Compound  Space group  Case  Method  Remark  Result
beta-trisilicon tetranitride  No. 176  complex of carbon substituting for silicon and hafnium substituting for silicon  HSE  some electrons of C_Si–Hf_Si(-4) may be the host's own; C_Si–Hf_Si(-4) may not be converged; some electrons of Hf_Si(-2) may be the host's own  binding energy (positive if they attract) (C_Si(-2) + Hf_Si(-2) → C_Si–Hf_Si(-4)) 1.61 eV
baddeleyite (zirconium(IV) oxide)  -  complex of calcium substituting for zirconium and gallium substituting for zirconium  HSE  the host may rearrange around Ca_Zr–Ga_Zr(0); the host may rearrange around Ca_Zr(0); a level of Ca_Zr–Ga_Zr may be missing  binding energy (positive if they attract) (between neutral defects) 1.04 eV
wurtzite ZnO  P63mc  Ag on Zn's site next to Sn on Zn's site  r²SCAN  -  binding energy (positive if they attract) (Ag_Zn(0) + Sn_Zn(+2) → Ag_Zn–Sn_Zn(+2)) 0.31 eV; binding energy (positive if they attract) (Ag_Zn(-1) + Sn_Zn(+2) → Ag_Zn–Sn_Zn(+1)) 1.01 eV
GaN (gallium mononitride)  -  complex of phosphorus substituting for nitrogen and interstitial nitrogen  HSE  P_N–N_i(+5) has rearranged away from the named sites; P_N–N_i(+5) may not be converged; the host may rearrange around P_N–N_i(+5)  binding energy (positive if they attract) (Fermi level at the valence band's top) 3.31 eV
hexagonal boron nitride  -  complex of carbon substituting for nitrogen and a boron monovacancy  r²SCAN  C_N–v_B(-3) may not be converged; C_N–v_B can rearrange into a lower defect; v_B can rearrange into a lower defect  binding energy (positive if they attract) (C_N(-1) + v_B(-2) → C_N–v_B(-3)) -0.97 eV
anatase (titanium(IV) oxide)  -  complex of magnesium substituting for titanium and niobium substituting for titanium  r²SCAN  the host may rearrange around Mg_Ti–Nb_Ti(+2); the host may rearrange around Mg_Ti(+1)  binding energy (positive if they attract) (Mg_Ti(+1) + Nb_Ti(+1) → Mg_Ti–Nb_Ti(+2)) 0.00 eV
cubic C (carbon)  No. 227  complex of a substitutional beryllium dopant and interstitial carbon  HSE  Be_C–C_i(+2) has rearranged away from the named sites  binding energy (positive if they attract) (Fermi level at the valence band's top) 10.67 eV; binding energy (positive if they attract) (Fermi level at mid-gap) 4.56 eV
α-quartz silicon(IV) oxide  No. 154  complex of arsenic substituting for silicon and gallium substituting for silicon  HSE  -  binding energy (positive if they attract) (As_Si(+1) + Ga_Si(0) → As_Si–Ga_Si(+1)) 0.48 eV; binding energy (positive if they attract) (As_Si(+1) + Ga_Si(-1) → As_Si–Ga_Si(0)) 1.38 eV; binding energy (positive if they attract) (As_Si(-1) + Ga_Si(-1) → As_Si–Ga_Si(-2)) -0.84 eV